Sr4Sn2N (I41/amd, No. 141) by r2SCAN => occupation n_5s per Sn atom 1.7, mean energy of the filled tin 5s states measured from the Fermi level -7.14 eV, occupation n_5p per Sn atom 3.7, mean energy of the filled tin 5p states measured from the Fermi level -1.84 eV, occupation n_2p per N atom 4.9, mean energy of the filled nitrogen 2p states measured from the Fermi level -1.99 eV
Y5Tl4In (P4/mmm, No. 123) by r2SCAN => occupation n_4d per Y atom 2.0, mean energy of the filled yttrium 4d states measured from the Fermi level -2.06 eV, occupation n_6s per Tl atom 1.3, mean energy of the filled thallium 6s states measured from the Fermi level -7.10 eV, occupation n_6p per Tl atom 2.2, mean energy of the filled thallium 6p states measured from the Fermi level -2.11 eV
Zr3Co2Ge4 (C2/m, No. 12) by r2SCAN => occupation n_4p per Ge atom 3.0, mean energy of the filled germanium 4p states measured from the Fermi level -3.92 eV
CaCrGe2O6 (P21/c) by r2SCAN+U => occupation n_3d per Cr atom 4.4, occupied Cr 3d band center relative to the valence band maximum -1.85 eV, occupation n_4s per Ge atom 0.6, occupied Ge 4s band center relative to the valence band maximum -10.11 eV, occupation n_4p per Ge atom 1.0, occupied Ge 4p band center relative to the valence band maximum -7.10 eV
W2O2Te3Se4Cl8 (Cc, No. 9) by r2SCAN+U+rVV10 => occupation n_5p per Te atom 3.1, occupied Te 5p band center relative to the valence band maximum -3.40 eV, occupation n_4p per Se atom 4.1, occupied Se 4p band center relative to the valence band maximum -2.48 eV, occupation n_3p per Cl atom 5.4, occupied Cl 3p band center relative to the valence band maximum -3.09 eV
Y3Mg2Cu7 (R-3m, No. 166) by r2SCAN => occupation n_4d per Y atom 2.4, mean energy of the filled yttrium 4d states measured from the Fermi level -2.04 eV, occupation n_3d per Cu atom 9.7, mean energy of the filled copper 3d states measured from the Fermi level -3.11 eV
C19H14N2O4 (P-1) by r2SCAN+rVV10 => occupation n_2p per N atom 3.8, occupied N 2p band center relative to the valence band maximum -6.09 eV
Y6MnBi2 (P-62m) by r2SCAN+rVV10 => occupation n_6p per Bi atom 3.9, mean energy of the filled bismuth 6p states measured from the Fermi level -3.18 eV
Cs2K3TlCl6 (C2/m, No. 12) by r2SCAN+rVV10 => occupation n_6p per Tl atom 0.7, occupation n_3p per Cl atom 5.7, occupied Cl 3p band center relative to the valence band maximum -1.08 eV
Sr3Ga8Al3 (Immm, No. 71) by r2SCAN => occupation n_4s per Ga atom 1.2, mean energy of the filled gallium 4s states measured from the Fermi level -6.41 eV, occupation n_4p per Ga atom 2.3, mean energy of the filled gallium 4p states measured from the Fermi level -3.16 eV, occupation n_3p per Al atom 2.1, mean energy of the filled aluminum 3p states measured from the Fermi level -3.46 eV
Mg2MnGaN4 (Pmn21, No. 31) by r2SCAN => occupation n_3d per Mn atom 5.0, occupied Mn 3d band center relative to the valence band maximum -4.13 eV, occupation n_4s per Ga atom 0.8, occupied Ga 4s band center relative to the valence band maximum -9.41 eV, occupation n_4p per Ga atom 1.0, occupied Ga 4p band center relative to the valence band maximum -4.59 eV
K2CuRhCl6 (Fm-3m, No. 225) by r2SCAN => occupation n_3p per Cl atom 5.5, occupied Cl 3p band center relative to the valence band maximum -2.93 eV
La5Mg4In (P4/mmm, No. 123) by r2SCAN => occupation n_5d per La atom 2.6, mean energy of the filled lanthanum 5d states measured from the Fermi level -1.14 eV, occupation n_4f per La atom 0.1, mean energy of the filled lanthanum 4f states measured from the Fermi level -0.67 eV, occupation n_5s per In atom 1.2, mean energy of the filled indium 5s states measured from the Fermi level -5.35 eV
Ce2TaWN6 (P21/c, No. 14) by r2SCAN => occupation n_5d per Ce atom 1.5, mean energy of the filled cerium 5d states measured from the Fermi level -4.21 eV, occupation n_4f per Ce atom 1.0, mean energy of the filled cerium 4f states measured from the Fermi level -1.82 eV, occupation n_5d per Ta atom 2.6, mean energy of the filled tantalum 5d states measured from the Fermi level -4.63 eV
Ca3Co4O9 (P1, No. 1) by r2SCAN+U => occupation n_3d per Co atom 6.9, occupied Co 3d band center relative to the valence band maximum -4.36 eV, occupation n_2p per O atom 5.2, occupied O 2p band center relative to the valence band maximum -2.52 eV
Ni2MnTe3 (P21/m, No. 11) by r2SCAN+rVV10 => occupation n_5p per Te atom 4.4, mean energy of the filled tellurium 5p states measured from the Fermi level -3.40 eV